We ran DFT (r2SCAN) on Na₄Ce₃SnS₈ [R-3m] and found that its magnetization M is 0.0 μB/atom. We ran hybrid DFT (HSE06) on Na diffusing interstitially in tetragonal tin monoxide (1+ charge state) and found that its migration barrier in the (0 0 1) plane is 0.50 eV. When LiTlS [P3m1] (+1.12% shear strain between [0001] and [1-100]) is calculated with DFT (r2SCAN), the mean nearest-neighbour distance is 2.570 Å, the shortest Li–X distance (X in the first shell) is 2.389 Å and the longest Li bond length in the first coordination shell is 2.390 Å. We ran DFT (r2SCAN) on ordered K₀.₅Na₀.₅O₃ [P-1] and found that its formation energy is -0.7 eV per atom. When Y₂GeTe₄ [C2/m] is calculated with r²SCAN+rVV10, the E_above_hull is 72 meV per atom, the cohesion energy is 4.40 eV per atom, the mass density is 5.54 g/cm^3 and the energy of formation including the spin-orbit interaction is -1.143 eV per atom. When Sc₂N [R-3m] is calculated with DFT (r2SCAN), the electrical resistivity of a square nanowire 8 nm wide at 300 K (r2SCAN, with any SOC correction) is 34.0 μΩ·cm, the Drude momentum relaxation time of electrons at 300 K in r2SCAN, with any spin-orbit coupling correction included is 12.2 fs, the ρ_ph(77 K) from Ziman's formula (r2SCAN, with any SOC correction) is 2.03 μΩ·cm, the ω_p (r2SCAN + SOC correction, if any) is 3.54 eV, the phonon-limited TCR at 300 K (r2SCAN, including any SOC correction) is 0.439 % per K and the resistivity anisotropy ρ_max/ρ_min is 3.95. We ran HSE06 + spin-orbit coupling on conduction electrons in Pb₂WO₅ [C2/m] and found that its thermoelectric power at 900 K and a carrier density of 1e+18 cm⁻³ is -654 μV/K, its thermoelectric power at 900 K and a carrier density of 1e+19 cm⁻³ is -456 μV/K, its thermoelectric power at 900 K and a carrier density of 1e+20 cm⁻³ is -260 μV/K and its thermoelectric power at 900 K and a carrier density of 1e+21 cm⁻³ is -78 μV/K. When Na2GeO3 [Cmc21] is calculated with AMSET without the carriers' screening of phonons (r²SCAN's bands fitted to HSE06's, with spin-orbit coupling), the μ_n at 900 K from AMSET is 6 cm2/V·s, the maximum n-type power factor at 900 K (AMSET) is 2.0 μW/(cm K²), the AMSET-predicted Seebeck coefficient α at 900 K for 10¹⁹ cm⁻³ electron doping is -324 μV/K, the ZT at optimal n-type doping (T = 900 K, assumed κ_L) is 0.15, the AMSET-calculated n-type mobility at 900 K along the axis with the second-highest mobility is 6 cm2/V·s and the electron POP scattering rate at 900 K (undoped crystal) is 582.2 per ps. When Sc₄AuCSb [Cmcm] is calculated with DFT (r2SCAN), the calculated electronic band gap is 0.0 eV. When MgTiIrGa [F-43m] is calculated with DFT (r2SCAN), the DOS at E_F with SOC is 0.27 per eV per atom. We ran DFT (r2SCAN) on AgP2O6 [Cmcm] and found that its P–O nearest-neighbor distance is 1.49 Å and its Ag–O nearest-neighbor distance is 2.12 Å. We ran r²SCAN+U on perovskite thulium orthochromite (T/K = 600) and found that its lattice contribution to the thermal conductivity along a within one grain of size 100 nm is 3.2 W/m·K, its grain-interior phonon thermal conductivity parallel to b at 100 nm grain size is 2.8 W/m·K and its lattice thermal conductivity κ_L of an individual 100 nm crystallite along the c axis is 2.9 W/m·K. We ran DFT (r2SCAN) on Ba2MgPt4Ge3 [P-4m2] and found that its N_5d(E_F) of Ba in states/(eV·Ba atom) is 0.65, its N_5d(E_F) of Pt in states/(eV·Pt atom) is 0.37, its N_4s(E_F) of Ge in states/(eV·Ge atom) is 0.051 and its N_4p(E_F) of Ge in states/(eV·Ge atom) is 0.74. We ran r²SCAN+rVV10 on cubic CdS (110) grown on X₁-La₂SiO₅ (10-1) and found that its work per unit area to separate the interface into two free surfaces is 0.83 J m⁻², its minimum atom–atom distance between film and substrate is 2.28 Å and its interface dipole barrier is 1.21 eV. We ran DFT (r2SCAN) on Ba₂EuZn₂ [Cmcm] and found that its mass density is 4.94 g/cm^3, its E_compound − E_competing phases is 43 meV per atom, its cohesion energy is 2.00 eV per atom and its density of states at the Fermi energy is 0.89 per eV per atom. When ZnCoF₆ [R-3] is calculated with GW (G0W0@r²SCAN), the calculated direct gap E_g^dir is 2.75 eV, the bandgap calculated with spin–orbit coupling (SOC) is 2.64 eV, the quasiparticle weight at the valence band maximum is 0.65 and the renormalisation factor Z at the conduction-band minimum is 0.63. When YCoSi₃ [I4mm] is calculated with DFT (r2SCAN), the magnetization M is 0.0 μB/atom. When the Ga_Sn defect in langasite-type La₃Ga₅SnO₁₄ is calculated with r²SCAN with HSE06 band edges (remark: By its imaginary polar vibration the perfect crystal would distort at 0 K, and these numbers are for the undistorted form), the ZPL of the conduction-band-to-defect transition (initial charge state 0) is 3.85 eV, the relaxation energy E_rel (electron capture, initial charge 0) is 1.25 eV, the mean phonon energy ħω for electron capture at q = 0 is 48 meV, the lower bound to the Huang-Rhys S factor for electron capture at a centre in charge state 0 is 26.0, the classical electron capture barrier ΔE_b (initial charge 0) is 1.35 eV and the PL peak position for radiative electron capture by the 0 charge state is 2.60 eV. When amorphous 75.4In₂O₃–24.6ZnO (mol%) is calculated with r²SCAN+rVV10 (remark: a learned potential made the glass), the ρ is 6.79 g/cm^3. We ran r²SCAN+U on Y₇BiMn₈Te₈O₄₈ [P-1] and found that its modulus of rigidity (G) is 69 GPa and its elastic modulus (E) is 179 GPa. We ran GAM on AgInS₂O₈ [C2/m] and found that its electron effective mass m* is 0.51 m_e. When Cu (001) on a Si-ended La₂SiO₅ (010) (X1 oxyorthosilicate structure) substrate is calculated with r²SCAN+rVV10 with HSE06 band edges, the electron Schottky barrier is 2.18 eV. When RhPt₃ [Pm-3m] is calculated with r²SCAN+SOC, the average DOS within approximately ±0.2 eV of the Fermi level is 1.565 states/eV per atom and the mean Fermi velocity ⟨v_F⟩ is 3.247 10⁵ m/s. We ran DFT (r2SCAN) on SrRhCu [C2/m] and found that its N_4d(E_F) of Sr in states/(eV·Sr atom) is 0.17, its N_4d(E_F) of Rh in states/(eV·Rh atom) is 0.95 and its N_3d(E_F) of Cu in states/(eV·Cu atom) is 0.25. We ran DFT (r2SCAN) on Ba2MgPd4Ga3 [P-4m2] and found that its elastic stiffness constant C11 is 103 GPa, its elastic stiffness constant C12 is 46.9 GPa, its elastic stiffness constant C13 is 60.3 GPa, its elastic stiffness constant C33 is 88.2 GPa, its elastic stiffness constant C44 is 26.2 GPa and its elastic stiffness constant C66 is 11.2 GPa. When Tl₂CeSe₃ [C2/m] is calculated with r²SCAN+rVV10, the average volume per atom is 30 Å^3/atom. We ran r²SCAN+D3(BJ) on Sc₂YGaN₄ [R3m] and found that its formation energy is -1.6 eV per atom. When ordered InAs₀.₂Sb₀.₈ [R-3m] (pressure: 2 GPa) is calculated with DFT-PBEsol, the average volume per atom is 26 Å^3/atom. We ran MACE-MPA-0 (machine-learned potential) on ScPtPdIn [F-43m] and found that its wavenumber of the lowest-lying optical phonon at the Brillouin zone centre (negative if imaginary) is 76.71 cm-1. We ran r²SCAN+rVV10 on C₁₇H₁₃BF₄N₂O₃ [P-1] and found that its average volume per atom is 9 Å^3/atom. When Ti4N3 [R-3m] is calculated with DFT (r2SCAN), the average volume per atom is 11 Å^3/atom. When SnSF₂ [P2₁/m] is calculated with r²SCAN+rVV10, the mass density is 4.47 g/cm^3 and the cohesion energy is 3.86 eV per atom.